## La<sub>5</sub>Si<sub>2</sub>Bi (I4/mcm)
r2SCAN results
energy above hull: 16 meV/atom
cohesive energy: 4.70 eV/atom
states at Fermi level: 0.67 per eV per atom
unenhanced Sommerfeld coefficient: 12.56 mJ/(mol K²)
density: 6.44 g/cm³
formation energy with spin-orbit coupling: -0.776 eV/atom

## Ca10Pt7Si3 (P63/mcm)
r2SCAN results
energy above hull: 0.0 meV/atom
cohesive energy: 4.73 eV/atom
states at Fermi level: 0.19 per eV per atom
unenhanced Sommerfeld coefficient: 9.0 mJ/(mol K²)
density: 6.69 g/cm³
formation energy with spin-orbit coupling: -0.969 eV/atom

## PtCo3Ni (R3m)
PBEsol+DMFT results
electronic heat capacity coefficient γ: 68.80 mJ/(mol K²)

## Ti<sub>4</sub>C<sub>2</sub>PSe (P-6m2)
r2SCAN results
energy above hull: 14 meV/atom
cohesive energy: 6.15 eV/atom
states at Fermi level: 0.39 per eV per atom
unenhanced Sommerfeld coefficient: 7.28 mJ/(mol K²)
density: 5.20 g/cm³

## Ca2Co(CN)2 (Ibam)
r2SCAN results
energy above hull: 9 meV/atom
cohesive energy: 5.50 eV/atom
states at Fermi level: 0.26 per eV per atom
unenhanced Sommerfeld coefficient: 4.34 mJ/(mol K²)
density: 3.63 g/cm³

## Ca<sub>5</sub>In<sub>2</sub>Bi<sub>6</sub> (Pbam)
r²SCAN+rVV10 results
energy above hull: 0.0 meV/atom
cohesive energy: 3.22 eV/atom
states at Fermi level: 0.17 per eV per atom
unenhanced Sommerfeld coefficient: 5.3 mJ/(mol K²)
density: 6.82 g/cm³
formation energy with spin-orbit coupling: -0.776 eV/atom

## Sc<sub>3</sub>GeS<sub>2</sub> (Immm)
r2SCAN results
vibrational entropy (50 K): 7.2 J/(mol K)
vibrational entropy (100 K): 38.4 J/(mol K)
vibrational entropy (200 K): 108.0 J/(mol K)
vibrational entropy (298 K): 159.6 J/(mol K)
vibrational entropy (600 K): 259.2 J/(mol K)
vibrational entropy (1000 K): 334.8 J/(mol K)

## CaMnRuO<sub>6</sub> (P312)
r²SCAN+U results
vibrational entropy (50 K): 9.9 J/(mol K)
vibrational entropy (100 K): 38.7 J/(mol K)
vibrational entropy (200 K): 106.2 J/(mol K)
vibrational entropy (298 K): 167.4 J/(mol K)
vibrational entropy (600 K): 301.5 J/(mol K)
vibrational entropy (1000 K): 410.4 J/(mol K)

## Ga<sub>2</sub>AlCrS<sub>6</sub> (C2/c)
r2SCAN results
vibrational entropy (50 K): 17 J/(mol K)
vibrational entropy (100 K): 67 J/(mol K)
vibrational entropy (200 K): 171 J/(mol K)
vibrational entropy (298 K): 253 J/(mol K)
vibrational entropy (600 K): 415 J/(mol K)
vibrational entropy (1000 K): 540 J/(mol K)

## Sc<sub>4</sub>RuCo<sub>3</sub> (P4/mmm)
PBEsol+DMFT results
electronic heat capacity coefficient γ: 10.816 mJ/(mol K²)

## Ni3Pd3Cd2 (P-3m1), 2 + 2 superlattice
PBEsol+DMFT results
electronic heat capacity coefficient γ: 71.848 mJ/(mol K²)

## Mg<sub>2</sub>RuO<sub>4</sub> (P4<sub>1</sub>22)
r2SCAN results
vibrational entropy (50 K): 3.5 J/(mol K)
vibrational entropy (100 K): 16.8 J/(mol K)
vibrational entropy (200 K): 60.9 J/(mol K)
vibrational entropy (298 K): 105.7 J/(mol K)
vibrational entropy (600 K): 208.6 J/(mol K)
vibrational entropy (1000 K): 293.3 J/(mol K)

## LaCuOSe (P4/nmm), element: Cu
r²SCAN, harmonic results
ratio of the lowest phonon gap's upper edge to its lower (1 if there is no gap) by r2SCAN: 1.36
zero-point energy by r2SCAN: 34.0 meV per atom
vibrational entropy at 298 K by r2SCAN: 140.0 J/(mol K)
mean frequency of Cu's vibrations by r2SCAN: 87 cm⁻¹
mean force constant of Cu by r2SCAN: 34 N/m
root-mean-square displacement of Cu along one axis at 0 K by r2SCAN: 0.0602 Å

## FeSi<sub>4</sub> (Fmmm)
PBEsol+DMFT results
electronic heat capacity coefficient γ: 5.035 mJ/(mol K²)

## Ni2RhIr3 (C2/c)
r2SCAN results
energy above hull: 37 meV/atom
cohesive energy: 6.01 eV/atom
states at Fermi level: 1.08 per eV per atom
unenhanced Sommerfeld coefficient: 15.24 mJ/(mol K²)
density: 16.96 g/cm³
formation energy with spin-orbit coupling: 0.002 eV/atom

## YTa<sub>4</sub>C<sub>4</sub> (I4/m)
r2SCAN results
energy above hull: 0.0 meV/atom
cohesive energy: 8.06 eV/atom
states at Fermi level: 0.21 per eV per atom
unenhanced Sommerfeld coefficient: 4.50 mJ/(mol K²)
density: 12.07 g/cm³
formation energy with spin-orbit coupling: -0.679 eV/atom